Computed values

1. a-Tm0.8Y0.2O1.5/1L-WS2 gate stack: dielectric-dependent PBE0 (remark: a learned potential made the glass; this method failed its lab check; 4f levels left out) computed insulator band gap 5.699 eV
2. a-Ga0.6Si0.4O1.46N0.16/GaN gate stack: dielectric-dependent PBE0 (remark: a learned potential made the glass) computed insulator band gap 5.711 eV
3. a-Nb0.8Ta0.2O2.5/GaN gate stack: dielectric-dependent PBE0 (remark: a learned potential made the glass) computed insulator band gap 5.124 eV
4. a-Si0.8Al0.2N1.27/4H-SiC gate stack: dielectric-dependent PBE0 (remark: a learned potential made the glass) computed insulator band gap 4.903 eV
5. amorphous Ta0.6Ca0.4O1.9 on GaN: dielectric-dependent PBE0 (remark: a learned potential made the glass) computed insulator band gap 6.281 eV
6. amorphous Zn0.7Ti0.3O1.3 on 4H-SiC: dielectric-dependent PBE0 (remark: a learned potential made the glass) computed insulator band gap 4.428 eV
7. a-Nb0.5Si0.5O1.93N0.21/GaN gate stack: dielectric-dependent PBE0 (remark: a learned potential made the glass) computed insulator band gap 5.528 eV